First-principles data

WCoNi2 [Pmmm] by PBEsol (remark: not the ground state) → unit cell volume 46.35 Å³, number of atoms in the cell 4
Hf2CoCuGe2 [Pmc21] by r2SCAN → unit cell volume (Z = 2) 185.3 Å³
La2SnTe3 [P-4m2] by r2SCAN+rVV10 → unit cell volume 189.5 Å³, number of formula units Z 1
perovskite Ti3AlC by WC → unit cell volume 71.56 Å³, number of atoms in the cell 5
NiVO4 [C2/m] by r2SCAN+U → unit cell volume (Z = 4) 266.6 Å³
Re4Te7S [Cm] by rev-vdW-DF2 → unit cell volume 577.8 Å³, number of atoms in the cell 24
Ba3Lu2O7 [I4/mmm] by r2SCAN → unit cell volume 400.6 Å³, number of formula units Z 2, volume per atom 16.69 Å³
barium telluride [P63/mmc] by LDA → unit cell volume (4 atoms) 161.6 Å³
Si3GeO8 [Pmmm] by vdW-DF-cx → unit cell volume (12 atoms) 100.6 Å³
TaTiCN [R3m] by HSE06 → unit cell volume (hexagonal axes) 123.1 Å³, number of atoms in the cell 12, volume per atom 10.26 Å³
RuF2Br2 [Cmmm] by rVV10 (remark: not the ground state) → unit cell volume (10 atoms) 200.0 Å³
Hg3PoF6 [P1] by optB86b-vdW → unit cell volume 201.2 Å³, number of formula units Z 1